DFT results

crystal	space group	functional	result
Zr<sub>2</sub>V<sub>2</sub>GeSi	P4mm	r2SCAN	average Bader volume of Zr 15.5 Å3; average Bader volume of V 12.4 Å3; average Bader volume of Ge 22.2 Å3; average Bader volume of Si 21.7 Å3
Fe<sub>5</sub>CoRh<sub>2</sub> intermetallic	P4/mmm	PBEsol	average volume per atom 12 Å³/atom